AuS₃O₉F₃ (P2₁/c, #14)
functional: the Bethe-Salpeter equation (on r²SCAN's bands)
E_b^BSE (lowest singlet exciton): 2.455 eV
E(S_1) − E(T_1): 363.1 meV
oscillator strength of the first bright exciton along its strongest polarization direction: 0.4 per nm³
total oscillator strength of the first bright excitonic transition: 0.13 per nm³
energy of the first non-dark singlet exciton relative to the lowest singlet: 548 meV
energy of the first bright exciton relative to the lowest singlet exciton: 565 meV

Li₄RuH₆ (R3̄c, #167)
functional: the Bethe-Salpeter equation (on r²SCAN's bands)
E_b^BSE (lowest singlet exciton): 0.839 eV
energy of the first non-dark singlet exciton relative to the lowest singlet: 622 meV
E(S_1) − E(T_1): 256.3 meV

Hf₂(PO₄)₂(SeO₄) (Pc, #7)
functional: the Bethe-Salpeter equation (on r²SCAN's bands)
E_b^BSE (lowest singlet exciton): 1.252 eV
E(S_1) − E(T_1): 444.1 meV
energy of the first non-dark singlet exciton relative to the lowest singlet: 461 meV

Na2PdV2O7 (C2/c)
functional: the Bethe-Salpeter equation (on r²SCAN's bands)
E_b^BSE (lowest singlet exciton): 1.027 eV
energy of the first bright exciton relative to the lowest singlet exciton: 973 meV
energy of the first non-dark singlet exciton relative to the lowest singlet: 669 meV
total oscillator strength of the first bright excitonic transition: 0.22 per nm³
oscillator strength of the first bright exciton along its strongest polarization direction: 0.7 per nm³
E(S_1) − E(T_1): 415.0 meV

La₁₂Ga₂₀O₄₇Se (P1, #1)
functional: the Bethe-Salpeter equation (on r²SCAN's bands)
E_b^BSE (lowest singlet exciton): 0.309 eV
energy of the first non-dark singlet exciton relative to the lowest singlet: 0.000 meV

BaZnCl₄ (Pbcn, #60)
functional: the Bethe-Salpeter equation (on r²SCAN's bands)
E_b^BSE (lowest singlet exciton): 1.031 eV
E(S_1) − E(T_1): 357.3 meV
energy of the first non-dark singlet exciton relative to the lowest singlet: 0.000 meV
energy of the first bright exciton relative to the lowest singlet exciton: 0.000 meV